Simulation summary

orthorhombic Ag4TiMg (Cmmm, orthorhombic) by r2SCAN meta-GGA => E_f -0.04 eV atom⁻¹
monoclinic Co2O5P (C2/c, monoclinic) by r2SCAN+U shifted to the HSE06 gap => refractive index at 589 nm for light polarized almost perpendicular to the bc plane 2.13, index of refraction for b-polarized light (589 nm) 2.29, 589 nm refractive index for polarization 4° off the c-axis 2.86
Sr2Nb2O7 (Cmc21) by r2SCAN meta-GGA => high-frequency dielectric constant ε∞ 4.36, ionic dielectric constant 44.6, optical refractive index 2.09, birefringence 0.129, sub-bandgap reflectance 0.124, electronic contribution to the polarizability 19.3 Å³ per formula unit; vs measured: refractive index 2.16 (at 589 nm, middle principal value)
film of LiCl(100) [Fm-3m] on C(100) [Fd-3m] by r2SCAN+rVV10 => separation work 0.487 J m-2, shortest nearest-neighbor distance across the interface 2.66 Å, dipole-induced potential shift at the interface -0.0117 eV
Ag3VSeS3 (R3m) by r2SCAN with spin–orbit coupling (remark: The undoped crystal's own electrons and holes change the coefficient by 10 μV/K or more up to 10¹⁸ per cm³ at 600 K and up to 10¹⁹ at 900 K, and the second set's often at heavier doping and lower temperature too. Those values hang on the gap, and on giving electrons and holes the same relaxation time. r2SCAN usually makes a gap too narrow. HSE06 gives these bands a gap of 1.67 eV) => Seebeck coefficient S (undoped, DOS scattering, 600 K) 714 uV/K, Seebeck coefficient S (undoped, DOS scattering, 900 K) 494 uV/K
hexagonal Ga9Co2Sr (P6/mmm, hexagonal) by r2SCAN meta-GGA (remark: metallic, and in good metals electrons carry most of the heat) => K/G 1.62, P-wave velocity VP 4.86 km s⁻¹, shear-wave speed cs 2.83 km s⁻¹, average sound velocity 3.14 km s⁻¹, ΘD 363 K, minimum lattice thermal conductivity 0.88 W/mK
monoclinic ReFeF6 (C2/m, monoclinic) by r2SCAN+U => saturation magnetic polarisation Js 0.10 T
tetragonal NiRb2Br5 (I4mm, tetragonal) by r2SCAN+U+rVV10 => K/G 3.10, P-wave velocity VP 2.47 km s⁻¹, shear-wave speed cs 1.17 km s⁻¹, average sound velocity 1.32 km s⁻¹, ΘD 123 K, minimum lattice thermal conductivity 0.26 W/mK
cubic AlCuRuIr (F-43m, cubic) by MACE-MPA-0 (machine-learned potential) => aggregate compressional wave velocity VP 5.330 km s⁻¹, vt (polycrystal) 2.838 km s⁻¹, Debye temperature derived from elastic moduli 397.4 K
hexagonal In3Rh2Ti3 (P-62m, hexagonal), Cu at infinite dilution by r2SCAN meta-GGA (remark: it replaces Rh; with a chemical potential of -1.35 eV for the replaced atom) => ΔH_sol (elemental solute reference) 0.13 eV
trigonal Sn2PbSe3 (P-3m1, trigonal) by r2SCAN+rVV10 => EFG asymmetry (Pb) 0.00, tin electric field gradient (Vzz) 0.17 ×10²¹ V/m², EFG asymmetry (Sn) 0.00
tetragonal Rh3ScLa2As4 (P-4m2, tetragonal) by r2SCAN meta-GGA => number of 4d electrons per rhodium atom in filled states 8.3, band center ε_4d − EF of occupied Rh states -2.66 eV, number of 4s electrons per arsenic atom in filled states 1.5, band center ε_4s − EF of occupied As states -11.58 eV, number of 4p electrons per arsenic atom in filled states 3.5, band center ε_4p − EF of occupied As states -3.81 eV
orthorhombic Zn3Pd5La2 (Ibam, orthorhombic) by r2SCAN meta-GGA => Re εr at 633 nm wavelength -1.2, imaginary part of the dielectric function at 633 nm 16
monoclinic Cd2PbCs2S4 (C2/m, monoclinic) by r2SCAN+rVV10 shifted to the HSE06 gap => direct absorption edge (α = 1 μm⁻¹) 3.04 eV, calculated onset energy in excess of the band gap Eg 0.45 eV, direct absorption edge (α = 10 μm⁻¹) 3.55 eV, direct absorption coefficient at 589 nm 0.00 per μm, limiting efficiency of a 0.5-micrometre-thick solar cell based on the direct absorption spectrum 3.7 %
tetragonal TiOF (P41212, tetragonal), cell parameters taken from VOF by r2SCAN meta-GGA => magnetic moment per atom 0.33 μB per atom
tetragonal La4Si2O7S3 (I41/amd, tetragonal) by r2SCAN shifted to the HSE06 gap => direct absorption edge (α = 1 μm⁻¹) 3.90 eV, calculated onset energy in excess of the band gap Eg 0.16 eV, direct absorption edge (α = 10 μm⁻¹) 4.46 eV, direct absorption coefficient at 589 nm 0.00 per μm, limiting efficiency of a 0.5-micrometre-thick solar cell based on the direct absorption spectrum 0.1 %
rhombohedral SrBaO2 (R-3m, rhombohedral), Fe_{Sr} by r2SCAN with HSE06 band edges => unpaired-electron count n_unp at a net charge of +2 4, unpaired-electron count n_unp at a net charge of +1 5, unpaired-electron count n_unp at a net charge of 0 4
double perovskite RuGdSr2O6 by r2SCAN meta-GGA => shear modulus G 67.5 GPa, E 175 GPa, Poisson ratio (ν) 0.30, density 6.32 g cm⁻³, K 146 GPa, universal elastic anisotropy index 0.37
orthorhombic RhCaSi2 (Pnma, orthorhombic) by r2SCAN meta-GGA => V/N 17.9 Å^3/atom
CaPtSn (Pnma) by r2SCAN meta-GGA => calcium electric field gradient (Vzz) 1.15 ×10²¹ V/m², EFG asymmetry (Ca) 0.28, magnitude of the Ca quadrupole coupling constant 1.14 MHz, highest-frequency Ca NQR line 0.242 MHz, tin electric field gradient (Vzz) 11.4 ×10²¹ V/m², EFG asymmetry (Sn) 0.36
Ca2Zn15Al2 (R-3m) by r2SCAN meta-GGA => L* (CIELAB colour) 88, CIE a* -2, b* value -2, CIE 1976 a,b chroma 3
rhombohedral ZnAu4Sc2Y (R-3m, rhombohedral) by r2SCAN meta-GGA => reflectance at 450 nm 43 %, reflectance at 550 nm 57 %, reflectance at 633 nm 68 %, reflectance at 650 nm 69 %
film of AuSn(10-11) [P63/mmc] on TaN(100) [Fm-3m] by r2SCAN+rVV10 => separation work 1.77 J m-2, shortest nearest-neighbor distance across the interface 2.88 Å, work function of AuSn minus that of TaN 1.25 eV
RbNa2Hg2Br7 (Imm2) by r2SCAN+rVV10 => V/N 30.7 Å^3/atom
HfTe (I41md) by r2SCAN meta-GGA => N(EF) with SOC 0.06 per eV per atom
orthorhombic Cu2Ca3 (Cmc21, orthorhombic) by r2SCAN+rVV10 => imaginary part of the interband dielectric function at 3 eV 3.1, imaginary part of the interband dielectric function at 5 eV 2.6
orthorhombic ScCuSrS3(130) (Cmcm, orthorhombic) by r2SCAN meta-GGA => valence band maximum below the vacuum level 4.26 eV
monoclinic GaPd6Sr2Ge (C2/m, monoclinic) by r2SCAN meta-GGA => number of 4d electrons per palladium atom in filled states 9.5, band center ε_4d − EF of occupied Pd states -2.88 eV, number of 4s electrons per gallium atom in filled states 1.3, band center ε_4s − EF of occupied Ga states -6.85 eV, number of 4p electrons per gallium atom in filled states 2.3, band center ε_4p − EF of occupied Ga states -2.73 eV
tetragonal Al2CuAgTe4 (I-4, tetragonal), V_{Ag} by HSE06 hybrid DFT => (0/-) acceptor level above the valence band 0.08 eV, (0/-) acceptor level below the conduction band 2.04 eV
tetragonal Ag2LiPS4 (I-42m, tetragonal), Li_{Ag}, Δμ at the growth limit of lowest defect ΔHf by r2SCAN with HSE06 band edges => defect formation energy with EF halfway between the VBM and CBM 0.01 eV
tetragonal Rh2TaCa (P4/mmm, tetragonal) by r2SCAN meta-GGA => unscreened free-carrier plasma energy ħω_p 4.16 eV, smallest eigenvalue of the unscreened plasma frequency tensor 3.89 eV, lowest bulk plasmon energy 11.58 eV, solar absorptance αs (opaque) 47 %, visible light transmittance of a 10 nm film 27 %, hyperbolic window width 0.00 eV
tetragonal CoHf2 (I4/mcm, tetragonal) by TPSS (remark: doubtful: it includes the strain energy of another functional's geometry) => E_f -0.30 eV atom⁻¹